Computed values

FePtO4 (Imm2) / r²SCAN / frequency of the lowest Γ-point optical mode (negative values denote imaginary frequencies): 21.00 1/cm
ordered Si0.5Ge0.5O2 (Pnc2) / r²SCAN / frequency of the lowest Γ-point optical mode (negative values denote imaginary frequencies): 242.4 1/cm / average ε_∞: 3.680 / direction-averaged n(0): 1.918
S8Sn3Zr (R-3m) / r²SCAN / frequency of the lowest Γ-point optical mode (negative values denote imaginary frequencies): 25.91 1/cm
CoFe2Ni2Pt (P4mm), (110)-plane biaxial strain: -1.6% / PET-OMat-S (machine-learned potential) / frequency of the lowest Γ-point optical mode (negative values denote imaginary frequencies): 76.36 1/cm
ordered Zr0.5Hf0.5V2 (F-43m) / r²SCAN / frequency of the lowest Γ-point optical mode (negative values denote imaginary frequencies): -86.95 1/cm
Ga5InSb6 (P3m1) / r²SCAN / frequency of the lowest Γ-point optical mode (negative values denote imaginary frequencies): 27.60 1/cm
In2Si2O7 (P21/c) / r²SCAN / frequency of the lowest Γ-point optical mode (negative values denote imaginary frequencies): 71.55 1/cm / average ε_∞: 3.248 / direction-averaged n(0): 1.802
AlGa4Sb6Sc (P3m1) / r²SCAN / frequency of the lowest Γ-point optical mode (negative values denote imaginary frequencies): 18.00 1/cm
Cd3SeTe5Zn3 (P3m1), uniaxial strain ε = +3% along [0001] / HSE06 / frequency of the lowest Γ-point optical mode (negative values denote imaginary frequencies): 22.10 1/cm
AuMg5 (P-62m) / r²SCAN / frequency of the lowest Γ-point optical mode (negative values denote imaginary frequencies): 80.16 1/cm
Al2B2GaP5 (R3m) / r²SCAN / frequency of the lowest Γ-point optical mode (negative values denote imaginary frequencies): 75.38 1/cm / average lattice thermal conductivity at 300 K: 26.16 W/(m K) / κ_ph(300 K) perpendicular to the c axis: 31.02 W/(m K) / directionally averaged lattice thermal conductivity at 300 K without isotope scattering: 26.75 W/(m K)
Cs2F4Sr (I4/mmm) / HSE06 / frequency of the lowest Γ-point optical mode (negative values denote imaginary frequencies): 28.16 1/cm
RhIn2 (P4/mmm) / PBEsol / frequency of the lowest Γ-point optical mode (negative values denote imaginary frequencies): 84.80 1/cm
Al2Se4Te (I4/m) / PBEsol / frequency of the lowest Γ-point optical mode (negative values denote imaginary frequencies): 92.54 1/cm / average ε_∞: 9.559 / direction-averaged n(0): 3.092 / birefringence (n_e − n_o): -0.688
Al2GaMoSc2 (C2/m), under +5.4% shear between [010] and [100] / r²SCAN / frequency of the lowest Γ-point optical mode (negative values denote imaginary frequencies): 127.2 1/cm
AlPS4 (I222) / r2SCAN+D3(BJ) / frequency of the lowest Γ-point optical mode (negative values denote imaginary frequencies): 75.13 1/cm / average lattice thermal conductivity at 300 K: 8.473 W/(m K) / directionally averaged lattice thermal conductivity at 300 K without isotope scattering: 8.570 W/(m K)